DFT results

r2SCAN+U and HSE06 run on VO2 (Pbca, No. 61) finished: static dielectric constant = 26; vs experimental value: VO2 (monoclinic, P21/c): static permittivity = 30 (low-temperature insulating phase, approximate)